DFT results

When Rh7Mg4La23 (P6_3mc) is calculated with DFT (r2SCAN), the energy above hull is 0.0 meV/atom, the cohesive energy is 4.42 eV/atom, the states at Fermi level is 1.02 per eV per atom, the unenhanced Sommerfeld coefficient is 81.9 mJ/(mol K²) and the density is 6.38 g/cm³.
When RhNiCuO4 (Imma) is calculated with r2SCAN+U, the energy above hull is 73 meV/atom, the states at Fermi level is 0.31 per eV per atom, the unenhanced Sommerfeld coefficient is 5.11 mJ/(mol K²) and the density is 6.48 g/cm³.
When NiMnHf4P2 (Pm) is calculated with DFT (r2SCAN), the energy above hull is 67 meV/atom, the cohesive energy is 5.90 eV/atom, the states at Fermi level is 0.41 per eV per atom, the unenhanced Sommerfeld coefficient is 7.68 mJ/(mol K²), the density is 11.2 g/cm³ and the formation energy with spin-orbit coupling is -0.885 eV/atom.
We ran DFT (r2SCAN) on Fe3Mn2 (C2/c) and found that its energy above hull is 175 meV/atom, its cohesive energy is 3.92 eV/atom, its states at Fermi level is 0.56 per eV per atom, its unenhanced Sommerfeld coefficient is 6.60 mJ/(mol K²) and its density is 6.94 g/cm³.
When InMg2Y (F-43m) is calculated with DFT (r2SCAN), the energy above hull is 114 meV/atom, the cohesive energy is 2.76 eV/atom, the states at Fermi level is 0.27 per eV per atom, the unenhanced Sommerfeld coefficient is 2.56 mJ/(mol K²) and the density is 4.37 g/cm³.
When MoAs4 (C2/c) is calculated with DFT (r2SCAN), the energy above hull is 66 meV/atom, the cohesive energy is 3.52 eV/atom, the states at Fermi level is 0.14 per eV per atom, the unenhanced Sommerfeld coefficient is 1.65 mJ/(mol K²) and the density is 6.64 g/cm³.
When AuY4Ge8 (Pmm2) is calculated with DFT (r2SCAN), the energy above hull is 68 meV/atom, the cohesive energy is 4.54 eV/atom, the states at Fermi level is 0.27 per eV per atom, the unenhanced Sommerfeld coefficient is 8.3 mJ/(mol K²), the density is 6.87 g/cm³ and the formation energy with spin-orbit coupling is -0.626 eV/atom.
When Ag3Pt4 (Cm) is calculated with DFT (r2SCAN), the energy above hull is 84 meV/atom, the cohesive energy is 4.46 eV/atom, the states at Fermi level is 0.76 per eV per atom, the unenhanced Sommerfeld coefficient is 12.60 mJ/(mol K²), the density is 16.4 g/cm³ and the formation energy with spin-orbit coupling is 0.028 eV/atom.
When ZnRhNb (Imm2) is calculated with DFT (r2SCAN), the energy above hull is 90 meV/atom, the cohesive energy is 4.82 eV/atom, the states at Fermi level is 0.52 per eV per atom, the unenhanced Sommerfeld coefficient is 3.69 mJ/(mol K²) and the density is 9.65 g/cm³.
We ran r2SCAN+rVV10 on Sc4MgYSe8 (R3m) and found that its energy above hull is 85 meV/atom, its cohesive energy is 5.05 eV/atom, its states at Fermi level is 0.43 per eV per atom, its unenhanced Sommerfeld coefficient is 14.0 mJ/(mol K²) and its density is 4.29 g/cm³.
We ran DFT (r2SCAN) on Sr5PdAu2 (I4/mcm) and found that its energy above hull is 32 meV/atom, its cohesive energy is 3.06 eV/atom, its states at Fermi level is 0.63 per eV per atom, its unenhanced Sommerfeld coefficient is 11.76 mJ/(mol K²), its density is 5.94 g/cm³ and its formation energy with spin-orbit coupling is -0.577 eV/atom.
When Sn2AuAs3 (Cc) is calculated with r2SCAN+rVV10, the energy above hull is 58 meV/atom, the cohesive energy is 3.35 eV/atom, the states at Fermi level is 0.07 per eV per atom, the unenhanced Sommerfeld coefficient is 1.08 mJ/(mol K²), the density is 6.72 g/cm³ and the formation energy with spin-orbit coupling is -0.032 eV/atom.
We ran DFT (r2SCAN) on Y4SeS3 (P6_3/mmc) and found that its energy above hull is 0.0 meV/atom, its cohesive energy is 5.69 eV/atom, its states at Fermi level is 0.36 per eV per atom, its unenhanced Sommerfeld coefficient is 6.80 mJ/(mol K²) and its density is 5.04 g/cm³.
We ran DFT (r2SCAN) on Ga3Au3La (Pmmn) and found that its energy above hull is 0.0 meV/atom, its cohesive energy is 3.86 eV/atom, its states at Fermi level is 0.30 per eV per atom, its unenhanced Sommerfeld coefficient is 4.97 mJ/(mol K²), its density is 11.32 g/cm³ and its formation energy with spin-orbit coupling is -0.632 eV/atom.
We ran r2SCAN+rVV10 on La4Sb2O (I4/mmm) and found that its energy above hull is 78 meV/atom, its cohesive energy is 5.37 eV/atom, its states at Fermi level is 0.74 per eV per atom, its unenhanced Sommerfeld coefficient is 12.25 mJ/(mol K²), its density is 6.72 g/cm³ and its formation energy with spin-orbit coupling is -1.746 eV/atom.
When HoFe2B2 (I4/mmm) is calculated with DFT (r2SCAN), the energy above hull is 48 meV/atom, the states at Fermi level is 0.29 per eV per atom, the unenhanced Sommerfeld coefficient is 3.40 mJ/(mol K²), the density is 8.57 g/cm³ and the net moment without 4f moments is 3.12 μB per formula unit.